zinc-blende Si₀.₅Ge₀.₅; PET-OMat-S (machine-learned potential); cell volume V: 175.6 Å³; number of atoms in the cell: 8